Computed values

Crystal & Symmetry & System & Method & Remark & Result \\
\hline
β′-MgAg & - & - & r2SCAN meta-GGA & - & modulus of rigidity (G) 32 GPa; Young's modulus 84 GPa \\
C6H4ClNO & P2_1, no. 4 & at 0.5 GPa & HSE06+D3(BJ) & - & average volume per atom 11.2 Å³/atom \\
Hf3Ni5 & Cmcm, no. 63 & - & r2SCAN meta-GGA & - & plasma energy 2.38 eV; RMS Fermi velocity 2.28 ×10⁵ m/s; ρ·λ 21.1 ×10⁻¹⁶ Ω m²; min. plasma freq. 2.09 eV; maximum plasma frequency 2.58 eV; electrical resistivity times electron mean free path (ρ·λ) for transport along the best axis 18.8 ×10⁻¹⁶ Ω m² \\
Sr2PbMnBr8 & P2/m, no. 10 & - & r²SCAN+U+rVV10 shifted to the HSE06 gap & - & refractive index in the long-wavelength limit 1.91; high-frequency dielectric constant ε_∞ 3.63; refractive index at 589 nm 1.96; optical anisotropy Δn in the long-wavelength limit 0.078; optical birefringence at 589 nm 0.091; V_d 22 \\
Sc3Ir4Zn & P4/mmm, no. 123 & - & r2SCAN meta-GGA & metallic, and in good metals electrons carry most of the heat & Pugh's ratio B/G 2.10; v_l 4.93 km/s; shear sound velocity 2.66 km/s; v_m 2.97 km/s; Θ_D 352 K; minimum lattice thermal conductivity 0.91 W/(m·K) \\
MgHf4Se8 & C2/m, no. 12 & - & r2SCAN meta-GGA & - & N(E_F) 0.33 per eV per atom \\
AlBN2 & P-4m2 & -1.5% uniaxial strain along [100] & rVV10 & - & elastic strain energy 3.185 meV per atom; longitudinal stress in uniaxial tension (+) or compression (−) -7.962 GPa \\
Zr2V3Ge4 & Pnma, no. 62 & - & r2SCAN meta-GGA & - & Zr 4d projected DOS at the Fermi level (states/eV per Zr atom) 0.38; V 3d projected DOS at the Fermi level (states/eV per V atom) 0.79; Ge 4s projected DOS at the Fermi level (states/eV per Ge atom) 0.005; Ge 4p projected DOS at the Fermi level (states/eV per Ge atom) 0.078 \\
Cs3Ag2YF9 & P-3m1, no. 164 & - & r2SCAN meta-GGA & - & magnetization 0.041 T; degree of spin polarisation at the Fermi energy -100 % \\
LaRuSn & C2/m, no. 12 & - & r2SCAN meta-GGA & - & optical dielectric constant (real part, 633 nm) 4.6; imaginary permittivity ε″ at 633 nm 22 \\
Sn2CdS3 & Cmmm, no. 65 & Cmmm order & HSE06 hybrid DFT & doubtful: it includes the strain energy of another functional's geometry & energy relative to the I4/mmm ordering 22.81 meV per atom \\
bixbyite In2O3 & Ia-3 & Hf on In's site next to W on In's site & r2SCAN meta-GGA & Hf_In–W_In(+4) may not be converged & (3+/4+) defect level above the top of the valence band 1.57 eV \\
MnCo2Al & Fm-3m, no. 225 & Pb replacing Mn, 1 in 8 & r2SCAN meta-GGA & - & energy of substitution 2.88 eV \\
Fr3YbF6 & R-3m, no. 166 & - & r2SCAN meta-GGA & - & ytterbium site moment 0.96 μ_B \\
HfTa5 & Cmmm, no. 65 & - & r2SCAN meta-GGA & - & D(E_F) with spin-orbit interaction 1.30 per eV per atom; cohesive energy with SOC 7.19 eV atom⁻¹ \\
Cs2Li2As & P-3m1, no. 164 & - & rev-vdW-DF2 & - & calculated bandgap energy 0.00 eV \\
Na3AsSe3 & P2_13, no. 198 & (110) slab & r2SCAN meta-GGA & - & surface energy 0.30 J/m^2 \\
SrMgAu & P-62m, no. 189 & - & r2SCAN meta-GGA & - & L* value 85; a* value 0.00; colour coordinate b* 3; chroma (C*_ab) 3 \\
NiTeS & P3m1, no. 156 & - & r²SCAN+rVV10 & - & Ni 3d projected DOS at the Fermi level (states/eV per Ni atom) 0.44; Te 5s projected DOS at the Fermi level (states/eV per Te atom) 0.018; Te 5p projected DOS at the Fermi level (states/eV per Te atom) 0.39; S 3p projected DOS at the Fermi level (states/eV per S atom) 0.25 \\
cesium hexachloroplumbate(IV) (Cs2PbCl6) & P-3m1, no. 164 & - & HSE06 hybrid DFT & - & calculated lowest direct band-gap energy E_dir 2.764 eV \\
AsTe2 & C2/m & - & DFT (PBEsol) & - & formation energy from the elements 0.03 eV atom⁻¹ \\
Pd15Cu4In & P4/mmm & - & r2SCAN meta-GGA & - & occupation n_5p per In atom 1.9; mean energy of the filled indium 5p states measured from the Fermi level -3.78 eV \\
Hf2GeS4Se2 & Cm, no. 8 & -0.5% uniaxial strain along [010] & rVV10 & - & lowest zone-center optical phonon frequency (negative if imaginary) -50.81 cm^-1 \\
tin diselenide (SnSe2) & R-3m, no. 166 & at 3 GPa & r²SCAN+rVV10 & without LO-TO splitting & highest-frequency Γ mode without LO–TO splitting 258 cm^-1 \\